Calculated properties

## lithium indate (LiInO2) (space group I4_1/amd, tetragonal)
HSE06+D3 results
unit cell volume: 166.9 Å³
number of atoms in the cell: 16

## FeO8ScTa2 (space group Imm2, orthorhombic)
SevenNet-0 (machine-learned potential) results
volume of the conventional unit cell (Z = 2): 284.2 Å³

## cadmium thiogallate (CdGa2S4)
DFT-PBEsol results
unit-cell volume: 309.4 Å³
number of formula units Z: 2
volume per atom: 22.10 Å³

## O6Rh2W (space group P-31m, trigonal)
r2SCANh results
cell volume: 92.88 Å³
number of formula units Z: 1

## InSn (space group P-6m2, hexagonal)
PBEsol+D3(BJ) results
unit-cell volume: 49.03 Å³
number of formula units Z: 1

## Cd5Se4Te (space group I-4m2, tetragonal)
DFT-PBEsol results
unit-cell volume: 587.9 Å³
number of formula units Z: 2

## orthorhombic lanthanum indium oxide
r2SCAN+rVV10 results
cell volume (20 atoms): 278.8 Å³

## Mo3Nb (space group Pm-3n, cubic)
MACE-MPA-0 (machine-learned potential) results
unit cell volume (Z = 2): 135.9 Å³
volume per atom: 16.99 Å³

## Hf2SiO (space group R-3m)
DFT-PBEsol results
volume of the conventional unit cell (hexagonal axes): 180.3 Å³
number of formula units Z: 3

## C8Hf3Sc5 (space group R-3m, rhombohedral)
DFT-r2SCAN results
unit-cell volume (hexagonal axes): 607.9 Å³
number of formula units Z: 3

## Co3Fe2Pd (space group P3m1, trigonal)
revPBE results
conventional cell volume (Z = 1): 74.42 Å³
volume per atom: 12.40 Å³

## Cd6SSe4Te (space group P3m1, trigonal)
MACE-MPA-0 (machine-learned potential) results
cell volume: 367.9 Å³
number of atoms in the cell: 12

## PtSiC (space group F-43m)
DFT-PBEsol results
volume of the unit cell: 159.3 Å³
number of formula units Z: 4

## Ta (space group Im-3m)
EAM (force field) results
conventional cell volume: 36.07 Å³
number of atoms in the cell: 2
volume per atom: 18.03 Å³

## LiCdInSe3 (space group P1)
DFT-HSE06 results
cell volume (6 atoms): 163.0 Å³

## PON (space group Pca21)
r2SCAN+D4 results
volume of the conventional unit cell: 139.8 Å³
number of atoms in the cell: 12
volume per atom: 11.65 Å³